{"compound": "Cr2N", "space_group": "P2_1/c", "method": "DFT (r2SCAN)", "plasma frequency [eV]": 0.91, "rms Fermi velocity [×10⁵ m/s]": 1.63, "resistivity times mean free path [×10⁻¹⁶ Ω m²]": 108, "lowest plasma frequency [eV]": 0.69, "highest plasma frequency [eV]": 1.14, "resistivity times mean free path along best axis [×10⁻¹⁶ Ω m²]": 71.4}
{"compound": "Y2MnCoSi2C", "space_group": "Cm", "method": "DFT (r2SCAN)", "shear modulus [GPa]": 80.4, "Young's modulus [GPa]": 195, "Poisson ratio": 0.21, "density [g/cm³]": 5.44, "hydrostatic bulk modulus [GPa]": 113, "universal anisotropy index": 0.41}
{"compound": "Na3Rh3SnO8", "space_group": "R-3m", "method": "DFT (r2SCAN)", "mean electron effective mass [electron masses]": 0.90}
{"compound": "HfMn3Rh4", "space_group": "Im-3m", "method": "DFT (r2SCAN)", "field gradient's asymmetry (Rh)": 0.00}
{"compound": "TiSnPt2Se8", "space_group": "P3m1", "system": "substitutional gallium impurity at the tin site, 1 in 4", "method": "HSE06+D3(BJ)", "density of states within about 0.4 eV of the Fermi level [states/eV per atom]": 0.137}
{"compound": "Ag2HgI4", "space_group": "P-42m", "system": "iodine vacancy", "method": "hybrid DFT (HSE06)", "transition level above valence band (+1/-1) [eV]": 1.19, "transition level below conduction band (+1/-1) [eV]": 0.84}
{"compound": "Ag5Zn2", "space_group": "C2/c", "method": "DFT (r2SCAN)", "field gradient Vzz (Zn) [×10²¹ V/m²]": 0.73, "field gradient's asymmetry (Zn)": 0.75, "quadrupole coupling size (Zn) [MHz]": 2.14, "highest NQR line (Zn) [MHz]": 0.591}
{"compound": "SrWO4", "space_group": "I4_1/amd", "method": "SevenNet-0 (machine-learned potential)", "volume [Å³ per atom]": 17.7}
{"compound": "K3SrCd2Cl9", "space_group": "P-3m1", "method": "r2SCAN+rVV10", "volume [Å³ per atom]": 30.1}
{"compound": "C5H5NICl", "space_group": "P-1", "method": "r2SCAN+rVV10", "elastic constant (C24) [GPa]": 0.6, "elastic constant (C25) [GPa]": -3.3, "elastic constant (C26) [GPa]": -3.3, "elastic constant (C34) [GPa]": 1.8, "elastic constant (C35) [GPa]": 7.0, "elastic constant (C36) [GPa]": 2.0}
{"compound": "CrB-type ScSi", "method": "DFT (r2SCAN)", "thermal expansion at 300 K (a) [ppm/K]": 8.1, "thermal expansion at 300 K (b) [ppm/K]": 9.6, "thermal expansion at 300 K (c) [ppm/K]": 10.4, "observed": "linear thermal expansion coefficient = 9.4 10⁻⁶/K (293 to 853 K)"}
{"compound": "AuZn5", "space_group": "P-62m", "method": "PET-OMat-S (machine-learned potential)", "remark": "without LO-TO splitting", "highest zone-center phonon frequency [cm⁻¹]": 167}
{"compound": "Fe5Ge", "space_group": "P-3m1", "method": "DFT (r2SCAN)", "formation energy [eV per atom]": -0.06}
{"compound": "NiAl (110)–TiB (101) (FeB structure) interface", "method": "r2SCAN+rVV10", "work of separation [J/m²]": 3.05, "work of adhesion (at most twice the metal's surface energy) [J/m²]": 3.05, "contact angle [degrees]": 58, "spacing [Å]": 1.57}
{"compound": "(11-22)-oriented HoHSe surface", "space_group": "P-6m2", "system": "HoHSe termination above HoHSe", "method": "DFT (r2SCAN)", "surface energy [J/m²]": 1.12}
{"compound": "Ti3AlC (100) on top of BiOCl (001)", "method": "r2SCAN+rVV10", "remark": "this method failed a lab check: work of separation", "work of separation [J/m²]": 0.694}